Simulation summary

## Hg₂MgSe₂S (space group Cmc2₁), B at an interstitial site (Bᵢ)
r2SCAN+rVV10 results
remark: with one Hg atom pushed out of its site
lattice volume expansion due to a single boron interstitial: -1.2 Å^3